Computed values

Calculations on AgCdAsO4 (No. 43) with r²SCAN yield a net spin moment of 0.00 Bohr magnetons per atom.
With r²SCAN, we obtain for SrZrF6 (No. 67) a net spin moment of 0.00 Bohr magnetons per atom.
With PBEsol, we obtain for Ba2Sc5Al3O2 (I4/mmm) a net spin moment of 0.00 Bohr magnetons per atom.
With r²SCAN, we obtain for LaTi4S8 (R-3m) a net spin moment of 0.02 Bohr magnetons per atom.
With HSE06, we obtain for Mn2FeTi3(PO4)6 (No. 146) a net spin moment of 0.39 Bohr magnetons per atom.
Calculations on Ta5VRu6 (No. 71) with r²SCAN yield a net spin moment of 0.00 Bohr magnetons per atom.
With r²SCAN+U, we obtain for MnWO4 (P2/c) a net spin moment of 0.00 Bohr magnetons per atom.
Calculations on MgTiZn4 (No. 47) with r²SCAN yield a net spin moment of 0.00 Bohr magnetons per atom.
Calculations on Ti4VGa5 (P4/mmm) with r²SCAN yield a net spin moment of 0.00 Bohr magnetons per atom.
With r²SCAN, we obtain for Ca4P2O (No. 139) a net spin moment of 0.00 Bohr magnetons per atom.
Calculations on MnFe5CoGe (P2/m) (+1% biaxial strain in the (100) plane) with HISS yield a net spin moment of 2.54 Bohr magnetons per atom.
With r²SCAN+rVV10, we obtain for Ce4B4At5 (No. 12) a net spin moment of 0.00 Bohr magnetons per atom.
Calculations on PrAu2Al (No. 62) with r²SCAN (remark: 4f moments left out) yield a net spin moment of 0.00 Bohr magnetons per atom.
With r²SCAN, we obtain for TaVIr2Si2 (P-4m2) a net spin moment of 0.00 Bohr magnetons per atom.
With r²SCAN, we obtain for ScMn4As2 (No. 136) a net spin moment of 0.00 Bohr magnetons per atom.
Calculations on Ni5Zn3 (No. 65) with r²SCAN yield a net spin moment of 0.14 Bohr magnetons per atom.
Calculations on HfMo (No. 221) with r²SCAN yield a net spin moment of 0.00 Bohr magnetons per atom.
Calculations on Cu3(SeO3)2Cl2 (No. 2) with r²SCAN+U yield a net spin moment of 0.00 Bohr magnetons per atom.
With r²SCAN+U, we obtain for V(SO4)F (P-1) a net spin moment of 0.29 Bohr magnetons per atom.
With PBEsol, we obtain for ErLuNi2Ga4 (No. 38) a net spin moment of 0.34 Bohr magnetons per atom.
Calculations on Zr3Co2In7 (No. 65) with r²SCAN yield a net spin moment of 0.00 Bohr magnetons per atom.
With HSE06, we obtain for MnSnN2 (No. 122) (lattice parameters set to ZnSnN2 values) a net spin moment of 1.25 Bohr magnetons per atom.
Calculations on NbAgCo4 (No. 216) (lattice parameters set to NbAgCu4 values) with LDA yield a net spin moment of 0.47 Bohr magnetons per atom.
With r²SCAN, we obtain for NaGdZn6Ni8(CN)32 (I-4) (remark: the magnetic order is undecided) a net spin moment of 0.09 Bohr magnetons per atom.